SrGa₁₂O₁₉ (strontium gallium oxide) (space group P6₃/mmc) by DFT (r2SCAN) (remark: has imaginary modes) -> largest imaginary phonon frequency -54 cm-1, phonon cutoff frequency 784 cm-1
Sc₂GaF₉ (scandium gallium fluoride) (space group P3̄m1) by DFT (r2SCAN) (remark: has imaginary modes) -> largest imaginary phonon frequency -36 cm-1, phonon cutoff frequency 689 cm-1, highest zone-center longitudinal optical phonon frequency 686 cm-1
EuTmCuS₃ (europium thulium copper sulfide) (space group Cmcm) by DFT (r2SCAN) (remark: has imaginary modes) -> largest imaginary phonon frequency -21 cm-1
Fe3Ge (space group Fm-3m) by DFT (r2SCAN) (remark: has imaginary modes) -> largest imaginary phonon frequency -28 cm-1, phonon cutoff frequency 299 cm-1
Heusler ScPt₂Al by DFT (r2SCAN) (remark: has imaginary modes) -> largest imaginary phonon frequency -43 cm-1, phonon cutoff frequency 326 cm-1